First-principles data

Crystal & Space group & Functional & Result \\
\hline
C$_{4}$H$_{9}$Li$_{2}$MoNO$_{9}$ & C2/m & r²SCAN+U+rVV10 & EFG tensor eigenvalue V$_{zz}$ for Mo 11.7 ×10²¹ V/m²; (V$_{xx}$ − V$_{yy}$)/V$_{zz}$ at the Mo site 0.12; magnitude of the Mo quadrupole coupling constant 6.23 MHz; position of the highest-frequency peak in the molybdenum NQR spectrum 1.86 MHz; EFG tensor eigenvalue V$_{zz}$ for N -7.06 ×10²¹ V/m²; (V$_{xx}$ − V$_{yy}$)/V$_{zz}$ at the N site 0.43 \\
BaTaNbS6 & P3 & r²SCAN+rVV10 & EFG tensor eigenvalue V$_{zz}$ for Ba 8.16 ×10²¹ V/m²; (V$_{xx}$ − V$_{yy}$)/V$_{zz}$ at the Ba site 0.00; magnitude of the Ba quadrupole coupling constant 46.6 MHz; position of the highest-frequency peak in the barium NQR spectrum 23.3 MHz; EFG tensor eigenvalue V$_{zz}$ for Ta -15.6 ×10²¹ V/m²; (V$_{xx}$ − V$_{yy}$)/V$_{zz}$ at the Ta site 0.00 \\
SrAg$_{2}$As$_{2}$ & P4/nmm & DFT-r2SCAN & EFG tensor eigenvalue V$_{zz}$ for Sr 1.74 ×10²¹ V/m²; (V$_{xx}$ − V$_{yy}$)/V$_{zz}$ at the Sr site 0.00; magnitude of the Sr quadrupole coupling constant 12.8 MHz; position of the highest-frequency peak in the strontium NQR spectrum 2.14 MHz \\
Sr$_{3}$AsI$_{3}$ & P2$_{1}$/m & r²SCAN+rVV10 & EFG tensor eigenvalue V$_{zz}$ for As 1.72 ×10²¹ V/m²; (V$_{xx}$ − V$_{yy}$)/V$_{zz}$ at the As site 0.12; magnitude of the As quadrupole coupling constant 12.9 MHz; position of the highest-frequency peak in the arsenic NQR spectrum 6.48 MHz \\